First-principles data

Formula & Symmetry & Method & Result \\
\hline
scheelite erbium orthovanadate & - & r2SCAN meta-GGA & elastic constant (C11) 278 GPa; elastic constant (C12) 136 GPa; elastic constant (C13) 109 GPa; elastic constant (C33) 239 GPa; elastic constant (C44) 64.0 GPa; elastic constant (C66) 78.1 GPa \\
C11H12FIN4O3 & P1 & r2SCAN+rVV10 & elastic constant (C44) 9.9 GPa; elastic constant (C55) 15.6 GPa; elastic constant (C66) 7.0 GPa; elastic constant (C14) 2.3 GPa; elastic constant (C15) 8.4 GPa; elastic constant (C16) 4.6 GPa \\
Zr5MnN6 & C2/m, #12 & r2SCAN meta-GGA & elastic constant (C46) 20.0 GPa \\
InPd2Se3 & P-3m1, #164 & r2SCAN meta-GGA & elastic constant (C11) 96.9 GPa; elastic constant (C12) 43.6 GPa; elastic constant (C13) 41.7 GPa; elastic constant (C33) 68.7 GPa; elastic constant (C44) 30.1 GPa; elastic constant (C14) 15.4 GPa \\
Ca2Fe22O33 & P1 & r2SCAN+U & elastic constant (C45) -0.8 GPa; elastic constant (C46) 1.3 GPa; elastic constant (C56) -7.9 GPa \\
NbV3O8 & Cm & r2SCAN+U & elastic constant (C44) 50.6 GPa; elastic constant (C55) 47.3 GPa; elastic constant (C66) 39.1 GPa; elastic constant (C15) -1.3 GPa; elastic constant (C25) -3.8 GPa; elastic constant (C35) 5.0 GPa \\
RhCr3S6 & R-3, #148 & r2SCAN meta-GGA & elastic constant (C11) 150 GPa; elastic constant (C12) 41.0 GPa; elastic constant (C13) 54.8 GPa; elastic constant (C33) 140 GPa; elastic constant (C44) 67.7 GPa; elastic constant (C14) -4.2 GPa \\
Y5Ge2O12 & C2/m & r2SCAN meta-GGA & elastic constant (C46) 5.1 GPa \\
AgSc2YC & P4/mmm, #123 & r2SCAN meta-GGA & elastic constant (C11) 197 GPa; elastic constant (C12) 59.7 GPa; elastic constant (C13) 35.6 GPa; elastic constant (C33) 181 GPa; elastic constant (C44) 51.8 GPa; elastic constant (C66) 47.8 GPa \\
Al4Ru & Cm, #8 & r2SCAN meta-GGA & elastic constant (C46) 0.4 GPa \\
TaScC & Pmmn, #59 & r2SCAN meta-GGA & elastic constant (C44) 96.7 GPa; elastic constant (C55) 37.3 GPa; elastic constant (C66) 128 GPa \\
MnAl2(PO4)2(OH)2·8H2O & P-1, #2 & r2SCAN+U & elastic constant (C24) -7.8 GPa; elastic constant (C25) -1.4 GPa; elastic constant (C26) 1.5 GPa; elastic constant (C34) -8.5 GPa; elastic constant (C35) -3.4 GPa; elastic constant (C36) 1.7 GPa \\
C12H22O4Pb & P-1 & r2SCAN+rVV10 & elastic constant (C24) -0.1 GPa; elastic constant (C25) -0.5 GPa; elastic constant (C26) 0.6 GPa; elastic constant (C34) -2.5 GPa; elastic constant (C35) -0.9 GPa; elastic constant (C36) -0.7 GPa \\
Ti4NbN & C2/c & r2SCAN meta-GGA & elastic constant (C44) 94.2 GPa; elastic constant (C55) 24.3 GPa; elastic constant (C66) 55.7 GPa; elastic constant (C15) 5.4 GPa; elastic constant (C25) -1.3 GPa; elastic constant (C35) -20.1 GPa \\
AlY2Si2 & Immm, #71 & r2SCAN meta-GGA & elastic constant (C44) 65.5 GPa; elastic constant (C55) 87.1 GPa; elastic constant (C66) 63.7 GPa \\
SrAg2F11 & I4/mcm & r2SCAN meta-GGA & elastic constant (C11) 74.7 GPa; elastic constant (C12) 51.4 GPa; elastic constant (C13) 31.0 GPa; elastic constant (C33) 52.5 GPa; elastic constant (C44) 23.0 GPa; elastic constant (C66) 26.7 GPa \\
SnI2 (tin diiodide) & C2/m, #12 & r2SCAN+rVV10 & elastic constant (C44) 6.0 GPa; elastic constant (C55) 12.7 GPa; elastic constant (C66) 13.1 GPa; elastic constant (C15) -0.6 GPa; elastic constant (C25) -2.2 GPa; elastic constant (C35) -1.4 GPa \\
Bi3CuTi2 & P-4m2, #115 & r2SCAN meta-GGA & elastic constant (C11) 136 GPa; elastic constant (C12) 75.7 GPa; elastic constant (C13) 52.5 GPa; elastic constant (C33) 135 GPa; elastic constant (C44) 40.3 GPa; elastic constant (C66) 74.3 GPa \\
RuB & P-6m2 & r2SCAN meta-GGA & elastic constant (C11) 565 GPa; elastic constant (C12) 192 GPa; elastic constant (C13) 168 GPa; elastic constant (C33) 764 GPa; elastic constant (C44) 169 GPa \\
MgNi2TeO6 & P21/c & r2SCAN+U & elastic constant (C11) 330 GPa; elastic constant (C12) 110 GPa; elastic constant (C13) 76.0 GPa; elastic constant (C22) 297 GPa; elastic constant (C23) 96.6 GPa; elastic constant (C33) 179 GPa \\
Cu4Ge & I4/m, #87 & r2SCAN meta-GGA & elastic constant (C11) 205 GPa; elastic constant (C12) 123 GPa; elastic constant (C13) 120 GPa; elastic constant (C33) 195 GPa; elastic constant (C44) 67.8 GPa; elastic constant (C66) 64.8 GPa \\
Zn3Mn3O8 & C2/m & r2SCAN+U & elastic constant (C11) 281 GPa; elastic constant (C12) 137 GPa; elastic constant (C13) 112 GPa; elastic constant (C22) 271 GPa; elastic constant (C23) 121 GPa; elastic constant (C33) 304 GPa \\
Sn5InMg6 & Immm, #71 & r2SCAN meta-GGA & elastic constant (C44) 11.2 GPa; elastic constant (C55) 18.9 GPa; elastic constant (C66) 11.6 GPa \\
RhBaO2 & Cmcm, #63 & r2SCAN meta-GGA & elastic constant (C44) 23.0 GPa; elastic constant (C55) 0.2 GPa; elastic constant (C66) 37.0 GPa \\
AuCu2Ti & Fm-3m, #225 & r2SCAN meta-GGA & elastic constant (C11) 189 GPa; elastic constant (C12) 160 GPa; elastic constant (C44) 112 GPa \\
Heusler InCu2Tm & - & r2SCAN meta-GGA & elastic constant (C11) 145 GPa; elastic constant (C12) 78.2 GPa; elastic constant (C44) 59.7 GPa \\
AlZrSc4 & Cmmm, #65 & r2SCAN meta-GGA & elastic constant (C44) 47.7 GPa; elastic constant (C55) 59.8 GPa; elastic constant (C66) 47.0 GPa \\
Zn8Au3 & C2/m, #12 & r2SCAN meta-GGA & elastic constant (C44) 34.7 GPa; elastic constant (C55) 40.8 GPa; elastic constant (C66) 60.8 GPa; elastic constant (C15) -9.2 GPa; elastic constant (C25) 2.2 GPa; elastic constant (C35) -1.5 GPa \\
Mg14HfSn & Amm2 & r2SCAN meta-GGA & elastic constant (C11) 85.5 GPa; elastic constant (C12) 23.2 GPa; elastic constant (C13) 24.0 GPa; elastic constant (C22) 92.8 GPa; elastic constant (C23) 29.6 GPa; elastic constant (C33) 84.1 GPa \\
Ba4RhTi3O12 & P3m1 & r2SCAN meta-GGA & elastic constant (C11) 246 GPa; elastic constant (C12) 87.8 GPa; elastic constant (C13) 68.1 GPa; elastic constant (C33) 258 GPa; elastic constant (C44) 59.1 GPa; elastic constant (C14) -3.1 GPa \\
Ga2PdMg & Cmcm, #63 & r2SCAN meta-GGA & elastic constant (C44) 36.9 GPa; elastic constant (C55) 45.3 GPa; elastic constant (C66) 32.2 GPa \\
MnInAlF6 & P312 & r2SCAN+U & elastic constant (C11) 79.8 GPa; elastic constant (C12) 53.7 GPa; elastic constant (C13) 25.2 GPa; elastic constant (C33) 39.4 GPa; elastic constant (C44) 10.0 GPa; elastic constant (C15) 3.7 GPa \\